{"formula": "HfTaRe", "sg": "P4/nmm", "xc": "DFT (r2SCAN)", "unit cell volume (6 atoms) [Å³]": 107.8, "volume per atom [Å³]": 17.97}
{"formula": "Au₃Bi", "sg": "Pmmn", "xc": "DFT-PBEsol", "unit cell volume (Z = 2) [Å³]": 162.1}
{"formula": "Cs2MgU2S6", "sg": "C2/m", "xc": "r2SCAN+rVV10", "unit cell volume [Å³]": 665.3, "number of atoms in the cell": 22, "volume per atom [Å³]": 30.24}
{"formula": "chalcopyrite ZnSnN₂", "xc": "DFT-PBEsol", "unit cell volume (16 atoms) [Å³]": 214.3, "volume per atom [Å³]": 13.39}